Calculations on Sr10(AsO4)6(O2) (P-3) (temperature: 300) with Boltzmann equation in r2SCAN yield a κl,avg (300 K, phonon BTE, r2SCAN) of 0.90 W/mK, a lowest directional κL at room temperature (r2SCAN, phonon BTE) of 0.84 W/mK, an anisotropy factor κ_lat(max)/κ_lat(min) at room temperature from the BTE with the r2SCAN meta-GGA of 1.21, an average frequency-normalised phonon broadening at room temperature at the r2SCAN level of 7.7 % and an off-diagonal share of κ_lat at room temperature with the r2SCAN meta-GGA of 53 %. With Boltzmann equation in r2SCAN, we obtain for AuScO2 (R-3m) (temperature: 300) a κl,avg (300 K, phonon BTE, r2SCAN) of 17.51 W/mK, a lowest directional κL at room temperature (r2SCAN, phonon BTE) of 15.44 W/mK, an anisotropy factor κ_lat(max)/κ_lat(min) at room temperature from the BTE with the r2SCAN meta-GGA of 1.40, a ⟨Γ/ω⟩ (phonon BTE, r2SCAN, 300 K) of 1.60 % and a relative coherence contribution to the lattice thermal conductivity at room temperature (BTE, r2SCAN) of 1.00 %.